Simulation summary

1. CuPdSe2 (space group Pmna, no. 53): DFT-r2SCAN Cu 3d orbital occupancy per atom 9.6, E_F-referenced center of mass of the occupied Cu 3d partial DOS -2.82 eV, Pd 4d orbital occupancy per atom 9.0, E_F-referenced center of mass of the occupied Pd 4d partial DOS -2.72 eV, Se 4p orbital occupancy per atom 4.5, E_F-referenced center of mass of the occupied Se 4p partial DOS -3.65 eV
2. FeSi64 (100) surface (space group P-43m, no. 215), terminated by 7 Si (out of 8 Si) over FeSi8, from the bulk band edges: DFT-r2SCAN VBM depth below vacuum 4.8 eV
3. LaCu2Zn (space group P63/mmc, no. 194): DFT-r2SCAN CIE L* 81, a* (CIELAB colour) 0.00, yellowness (b*) 7, C* value in CIELAB color space 7
4. HfSn2S2Se4 (space group Cm, no. 8), under uniaxial strain of +1.6% in the [010] direction: rev-vdW-DF2 E_strain 1.922 meV per atom, uniaxial tensile stress (negative in compression) 1.544 GPa